First-principles data

compound & space group & functional & result \\
\hline
MnCo$_{4}$Ge$_{6}$ & No. 121 & DFT (r2SCAN) & lattice constant a 6.080 Å; unit-cell parameter c 8.577 Å; theoretical density 7.610 g cm⁻³; mean distance to the closest neighbouring atom 2.327 Å \\
K$_{3}$Cu$_{3}$P$_{2}$ & No. 166 & DFT (r2SCAN) & rigidity modulus 13.8 GPa; E 35.8 GPa; Poisson's coefficient ν 0.30; theoretical density 3.32 g cm⁻³; bulk modulus of elasticity 29.5 GPa; universal anisotropy 3.0 \\